trigonal Hg3Zn5S5Se3 [P3m1, #156] was studied in GGA-PBEsol, where its volume of the unit cell equals 360.4 Å³, its number of formula units Z equals 1 and its volume per atom equals 22.53 Å³. Within optB88-vdW, InAlNAs [Pmm2] is found to have a volume of the unit cell of 76.67 Å³ and a number of formula units Z of 1. tetragonal Hf2Rh2In [P4/mbm, #127] was studied in PET-MAD-S 1.6 (machine-learned potential), where its volume of the unit cell equals 183.1 Å³ and its number of formula units Z equals 2. Within GGA-PBE, tetragonal ordered PbS0.5Se0.5 [P-4m2, #115] is found to have a volume of the unit cell of 155.2 Å³, a number of atoms in the cell of 4 and a volume per atom of 38.79 Å³. Within optB88-vdW, monoclinic PbSnSeTe [P2/m, #10] is found to have a volume of the unit cell of 250.3 Å³ and a number of atoms in the cell of 8. Within r2SCAN meta-GGA, L12 Pd3Fe is found to have a volume of the unit cell of 57.66 Å³, a number of atoms in the cell of 4 and a volume per atom of 14.41 Å³. In2Sb [C2/m] was studied in r2SCAN meta-GGA, where its volume of the unit cell equals 332.4 Å³ and its number of atoms in the cell equals 12. Within HSE06 hybrid DFT, rhombohedral Cs2AuI [R3m, #160] is found to have a volume of the unit cell (hexagonal axes, Z = 3) of 666.5 Å³. CuCdAlTe3 [Cm] was studied in WC, where its volume of the unit cell (12 atoms) equals 351.4 Å³. orthorhombic ScIrSb [Pnma, #62] was studied in r2SCAN meta-GGA, where its volume of the unit cell equals 232.9 Å³ and its number of formula units Z equals 4. Within PET-MAD-S 1.6 (machine-learned potential), monoclinic FrCs2I2Br [Cm, #8] is found to have a volume of the unit cell of 1364 Å³ and a number of atoms in the cell of 24. orthorhombic BaCaSn [Pnma, #62] was studied in r2SCAN meta-GGA, where its volume of the unit cell equals 457.8 Å³ and its number of formula units Z equals 4. Within MACE-MPA-0 (machine-learned potential), tetragonal ZrNbGe [P4/nmm, #129] is found to have a volume of the unit cell (6 atoms) of 113.0 Å³. Within GGA-PBEsol, rhombohedral WTeO6 [R-3, #148] is found to have a volume of the unit cell (hexagonal axes, 24 atoms) of 294.9 Å³ and a volume per atom of 12.29 Å³. Within SevenNet-l3i5 (machine-learned potential), trigonal CdTiTeO6 [P-31c, #163] is found to have a volume of the unit cell (Z = 2) of 231.8 Å³. WPd12 [Im-3] was studied in r2SCAN meta-GGA, where its volume of the unit cell equals 402.9 Å³ and its number of atoms in the cell equals 26.